Computed values

We ran r2SCAN on La₂PdAl (P4/mmm, No. 123) and found that its quadrupole coupling size (Pd) is 11.3 MHz, its highest NQR line (Pd) is 3.38 MHz, its field gradient Vzz (Al) is -1.49 ×10²¹ V/m², its field gradient's asymmetry (Al) is 0.00, its quadrupole coupling size (Al) is 5.28 MHz and its highest NQR line (Al) is 1.58 MHz.

When the (110) surface of BaAu2 (I41/amd) (4.7 Å film) is calculated with r2SCAN, the mean distance to the nearest neighbour is 2.938 Å, the distance between the film's outermost nuclei is 2.987 Å and the shortest distance between two atoms is 2.759 Å.

When BaMgZrSe₄ (P4/nbm, No. 125) ((001) plane strained biaxially by +1.6%) is calculated with DSH, the calculated smallest direct gap is 4.225 eV.

We ran r2SCAN on CaCuSn (Pnma) and found that its reflectance (450 nm) is 53 %, its reflectance (550 nm) is 52 %, its reflectance (633 nm) is 44 % and its reflectance (650 nm) is 43 %.

We ran r2SCAN on YAgSi (P-62m, No. 189) and found that its nearest neighbours (Ag–Si) is 2.69 Å and its nearest neighbours (Y–Si) is 2.94 Å.

We ran r2SCAN on La3Y4S8 (C2/m) and found that its resistivity times mean free path along worst axis is 23.4 ×10⁻¹⁶ Ω m².

We ran PET-OMat-S (machine-learned potential) on KAg₂SbSe₄ (I-42m, No. 121) (remark: without LO-TO splitting) and found that its top optical phonon is 228 cm⁻¹.

We ran EAM (force field) on W₂Co₃Al (Cmmm, No. 65) ((001) plane strained biaxially by -3.6%) (remark: doubtful: it relaxed to a cell whose proportions differ from the given one's by over 8%) and found that its lowest optical phonon at the zone centre (negative if imaginary) is 64.97 cm⁻¹.

We ran r2SCAN with HSE06 band edges on a Sb_Ge center in TiGeO₄ (P2₁/c, No. 14) (remark: further charges may be stable) and found that its unpaired electrons (charge +1) is 0.00 and its unpaired electrons (charge 0) is 1.

We ran r2SCAN on ZnCo3S4 (P3m1) and found that its volume is 18.5 Å³ per atom.

We ran r2SCAN+U on Na₂CrCl₄ (P2₁/c, No. 14) and found that its field gradient Vzz (Na) is -0.51 ×10²¹ V/m², its field gradient's asymmetry (Na) is 0.25, its quadrupole coupling size (Na) is 1.28 MHz, its highest NQR line (Na) is 0.646 MHz, its field gradient Vzz (Cr) is -5.37 ×10²¹ V/m² and its field gradient's asymmetry (Cr) is 0.08.

When CePd₂GaSi (P4/nmm, No. 129) is calculated with r2SCAN, the bulk modulus is 117 GPa.

When the hexagonal Ti (0001)/cubic RbI (100) interface, coincidence cell 3 is calculated with r2SCAN+rVV10 with HSE06 band edges (remark: this method failed a lab check: a barrier's change between two metals on one substrate), the electron barrier is 0.674 eV and the hole barrier is 3.93 eV.

We ran r2SCAN on Ba₂Ca₄Ni (I4/mmm, No. 139) and found that its field gradient Vzz (Ni) is 1.14 ×10²¹ V/m², its field gradient's asymmetry (Ni) is 0.00, its quadrupole coupling size (Ni) is 4.48 MHz and its highest NQR line (Ni) is 2.24 MHz.

We ran r2SCAN on LaYCu (I4mm, No. 107) (remark: metallic, and in good metals electrons carry most of the heat) and found that its bulk over shear modulus is 2.14, its longitudinal sound speed is 3.57 km/s, its transverse sound speed is 1.92 km/s, its mean sound speed is 2.14 km/s, its Debye temperature is 212 K and its minimum lattice thermal conductivity is 0.45 W/(m K).

We ran r2SCAN+rVV10 on Pb3(XeF2)11(PF6)6 (C2/m) and found that its nearest neighbours (P–F) is 1.59 Å, its nearest neighbours (Xe–F) is 2.01 Å and its nearest neighbours (Pb–F) is 2.49 Å.

We ran r2SCAN on orthorhombic LaScO₃ (Pnma, No. 62) (300 K) and found that its cubic forces at classical thermal displacements percent of harmonic is 14, its four phonon percent of heat carrying phonons scattering is 7 and its tunnelling percent of conductivity is 8.

We ran r2SCAN on YMgAu₄Zn₂ (R-3m, No. 166) and found that its bulk modulus is 97 GPa.

We ran HSE06 on the (100) surface of Na2TiGeO5 (P4/nmm) (ending in half a plane of Na over O, from the bulk band edges) and found that its surface electron affinity is 1.57 eV.

When Tl₄MgNi₄O₁₂ (P1, No. 1) is calculated with r2SCAN+U, the net moment is 0.00 μB per atom.

We ran LDA on ScTaZr₆ (P-6m2, No. 187) and found that its calculated band gap is 0.00 eV.

We ran r2SCAN+U on NaLaCo₂O₅ (Pnma, No. 62) and found that its volume is 11.2 Å³ per atom.

When TiMnCoPt (F-43m, No. 216) is calculated with r2SCAN, the reflectance (450 nm) is 56 %, the reflectance (550 nm) is 57 %, the reflectance (633 nm) is 56 % and the reflectance (650 nm) is 55 %.

We ran HSE12 on Sr2Ir2AlSi (P4mm) (-1.5% biaxial strain in the (001) plane) (remark: without LO-TO splitting) and found that its top optical phonon is 384 cm⁻¹.